Computed values

Formula, Space group, Method, Result
ordered In₀.₆Al₀.₄P₀.₄As₀.₆, "Imm2, orthorhombic", PBEsol, volume of the unit cell 496.5 Å³; number of atoms in the cell 20
InMg₂Y₃, "P-3m1, trigonal", r2SCAN+SOC, volume of the unit cell (6 atoms) 162.2 Å³
BInN₂, "P-4m2, tetragonal", LDA, volume of the unit cell 38.80 Å³; number of atoms in the cell 4
Zr2VN2, C2/m, MACE-MPA-0 (machine-learned potential), volume of the unit cell (Z = 4) 261.5 Å³